Calculated properties

LaFeGe in P4/nmm by DFT-r2SCAN -> paramagnetic Curie–Weiss temperature -0.89 K
TcCoSr2O6 in P-1, triclinic by r2SCAN+U (remark: Some of its fitted couplings may be false, so none of these values can be relied on) -> paramagnetic Curie–Weiss temperature -135 K
CuBr2·4H2O in P21/c, monoclinic by r2SCAN+U+rVV10 -> paramagnetic Curie–Weiss temperature -13 K
PdZnF4 in C2/c, monoclinic by DFT-r2SCAN -> paramagnetic Curie–Weiss temperature 9.0 K
VZrF6 in Fm-3m, cubic by r2SCAN+U -> paramagnetic Curie–Weiss temperature -23 K
Fe2P2O7 in C2/m, monoclinic by r2SCAN+U -> paramagnetic Curie–Weiss temperature -2.8 K
Rb2K3IrO6 in C2/m by DFT-r2SCAN -> paramagnetic Curie–Weiss temperature 42 K
Ca3Mn(SO4)2(OH)6·3H2O in P63/mmc, hexagonal by r2SCAN+U -> paramagnetic Curie–Weiss temperature -2.0 K
K4MnCl6 in Im-3m by r2SCAN+U+rVV10 -> paramagnetic Curie–Weiss temperature -3.2 K; vs experiment: K4MnCl6 (K4CdCl6 type, R-3c): Curie-Weiss temperature = -1.7 K (from data below 4 K, magnetic susceptibility)
TiMnTeO6 in P-31c, trigonal by r2SCAN+U -> paramagnetic Curie–Weiss temperature -15 K
BaFe3C4O12 in R3, rhombohedral by r2SCAN+U -> paramagnetic Curie–Weiss temperature -7.7 K
C16H12Br2CuN8 in P-1, triclinic by r2SCAN+rVV10 -> paramagnetic Curie–Weiss temperature -2.0 K